Simulation summary

Q: What does r2SCAN+D4, harmonic, at constant volume give for Bi2OSe2 in P4/nmm?
A: The harmonic heat capacity at 298 K by r2SCAN is 117.5 J/(mol K).

Task: estimate the r2SCAN, harmonic, at constant volume result for ZnAlON in P3m1.
Answer: harmonic heat capacity at 298 K by r2SCAN 69.2 J/(mol K)

Task: estimate the r2SCAN, harmonic, at constant volume result for RhSn in P-62m.
Answer: harmonic heat capacity at 298 K by r2SCAN 47.6 J/(mol K)

Q: What does r2SCAN, harmonic, at constant volume give for BeZnSi2P4 in I-4?
A: The harmonic heat capacity at 298 K by r2SCAN is 158.4 J/(mol K).

Q: What does r2SCAN, harmonic, at constant volume give for CsAuTe in Pmma?
A: The harmonic heat capacity at 298 K by r2SCAN is 73.8 J/(mol K).

Task: estimate the r2SCAN+rVV10, harmonic, at constant volume result for Sc2PtSn in P2_1/m.
Answer: harmonic heat capacity at 298 K by r2SCAN 94.8 J/(mol K)

Q: What does r2SCAN, harmonic, at constant volume give for TlMn2S4 in P2/m?
A: The harmonic heat capacity at 298 K by r2SCAN is 161.7 J/(mol K).

Task: estimate the r2SCAN, harmonic, at constant volume result for ScTi4N5 in Immm.
Answer: harmonic heat capacity at 298 K by r2SCAN 183 J/(mol K)

Q: What does r2SCAN, harmonic, at constant volume give for Ti2CuN in P63/mmc?
A: The harmonic heat capacity at 298 K by r2SCAN is 81.6 J/(mol K).

Task: estimate the r2SCAN, harmonic, at constant volume result for Ca7SnGe16O40 in C2.
Answer: harmonic heat capacity at 298 K by r2SCAN 1165 J/(mol K)

Q: What does r2SCAN, harmonic, at constant volume give for Ca6Cu6BiSbP4 in Amm2?
A: The harmonic heat capacity at 298 K by r2SCAN is 421 J/(mol K).

Task: estimate the r2SCAN, harmonic, at constant volume result for MgZrN2 in I4_1/amd.
Answer: harmonic heat capacity at 298 K by r2SCAN 76.0 J/(mol K)

Task: estimate the r2SCAN, harmonic, at constant volume result for Ca5NbN5 in Pbcm.
Answer: harmonic heat capacity at 298 K by r2SCAN 222 J/(mol K)

Task: estimate the r2SCAN, harmonic, at constant volume result for NbS in P-6m2.
Answer: harmonic heat capacity at 298 K by r2SCAN 43.8 J/(mol K)

Task: estimate the r2SCAN+rVV10, harmonic, at constant volume result for CuHg2AlTe4 in I-4 (element: Hg).
Answer: harmonic heat capacity at 298 K by r2SCAN 192.0 J/(mol K)

Task: estimate the r2SCAN, harmonic, at constant volume result for TlV5Se8 in Cm.
Answer: harmonic heat capacity at 298 K by r2SCAN 329 J/(mol K)

Task: estimate the r2SCAN, harmonic, at constant volume result for Zn2SnSiP4 in I-4 (element: Si).
Answer: harmonic heat capacity at 298 K by r2SCAN 172.8 J/(mol K)

Task: estimate the r2SCAN, harmonic, at constant volume result for iron diboride (FeB2) in Pnma.
Answer: harmonic heat capacity at 298 K by r2SCAN 47.1 J/(mol K)

Q: What does r2SCAN, harmonic, at constant volume give for Rb2PdCl3F in Amm2?
A: The harmonic heat capacity at 298 K by r2SCAN is 163.8 J/(mol K).

Q: What does r2SCAN, harmonic, at constant volume give for In8Ge6BPO28 in Cm?
A: The harmonic heat capacity at 298 K by r2SCAN is 788 J/(mol K).

Q: What does r2SCAN, harmonic, at constant volume give for CdBe2Se3 in Fdd2?
A: The harmonic heat capacity at 298 K by r2SCAN is 129.6 J/(mol K).

Q: What does r2SCAN, harmonic, at constant volume give for Ca3ZnGe3 in Imm2?
A: The harmonic heat capacity at 298 K by r2SCAN is 166.6 J/(mol K).

Q: What does r2SCAN, harmonic, at constant volume give for NaGaGe2O6 in C2/c?
A: The harmonic heat capacity at 298 K by r2SCAN is 184 J/(mol K).

Task: estimate the r2SCAN, harmonic, at constant volume result for Ta2V3Si in P6_3/mmc.
Answer: harmonic heat capacity at 298 K by r2SCAN 136.2 J/(mol K)

Task: estimate the r2SCAN, harmonic, at constant volume result for BaMg11Al in C2/m.
Answer: harmonic heat capacity at 298 K by r2SCAN 304 J/(mol K)

Q: What does r2SCAN+rVV10, harmonic, at constant volume give for LaAl4 in I4/mmm?
A: The harmonic heat capacity at 298 K by r2SCAN is 113.0 J/(mol K).

Q: What does r2SCAN, harmonic, at constant volume give for Zr6Co2N in C2/m?
A: The harmonic heat capacity at 298 K by r2SCAN is 206.1 J/(mol K).

Task: estimate the r2SCAN, harmonic, at constant volume result for Sc6Te3Se2 in C2/m.
Answer: harmonic heat capacity at 298 K by r2SCAN 261 J/(mol K)

Task: estimate the r2SCAN, harmonic, at constant volume result for BaPd2P2 in I4/mmm (element: Pd).
Answer: harmonic heat capacity at 298 K by r2SCAN 118.5 J/(mol K)

Task: estimate the r2SCAN, harmonic, at constant volume result for spinel ZnIn2O4 in Fd-3m (element: Zn).
Answer: harmonic heat capacity at 298 K by r2SCAN 140.0 J/(mol K)

Task: estimate the r2SCAN, harmonic, at constant volume result for CoNi2Si6 in Immm.
Answer: harmonic heat capacity at 298 K by r2SCAN 187.2 J/(mol K)

Q: What does r2SCAN, harmonic, at constant volume give for Mg31BeSe32 in P-43m (element: Be)?
A: The harmonic heat capacity at 298 K by r2SCAN is 1459 J/(mol K).